Simulation summary

At the r2SCAN+rVV10 with HSE06 band edges level, the Sn<sub>In</sub> defect in Ba<sub>2</sub>InSbSe<sub>5</sub> (Cmc2<sub>1</sub>) (remark: further charges may be stable; By its imaginary polar vibration the perfect crystal would distort at 0 K, and these numbers are for the undistorted form) shows a transition level above valence band (+1/-1) of 1.08 eV and a transition level below conduction band (+1/-1) of 0.40 eV.